First-principles data

When C4Mo2Ta3 (No. 166) is calculated with DFT (r2SCAN), the magnetization M is 0.00 Bohr magnetons per atom.

When SSiV2 (No. 187) is calculated with DFT-PBE, the magnetization M is 0.00 Bohr magnetons per atom.

When tungsten trioxide (WO3) (No. 14) is calculated with r2SCAN+D4, the magnetization M is 0.00 Bohr magnetons per atom.

We ran DFT (r2SCAN) on Be4O7W (No. 216) and found that its magnetization M is 0.00 Bohr magnetons per atom.

We ran DFT (r2SCAN) on LaMg3N3 (P-31m) and found that its magnetization M is 0.00 Bohr magnetons per atom.

When F6VZr (No. 148) is calculated with r2SCAN+rVV10, the magnetization M is 0.00 Bohr magnetons per atom.

We ran DFT-PBEsol on Ba2K2O12W3 (No. 1) and found that its magnetization M is 0.00 Bohr magnetons per atom.

When AcBiTe (No. 62) is calculated with DFT (r2SCAN), the magnetization M is 0.00 Bohr magnetons per atom.